| Crystal | Symmetry | Theory | Theoretical Eg [eV] |
|---|---|---|---|
| Sc2Si3 | Fdd2, No. 43 | HSE06 | 0.0 |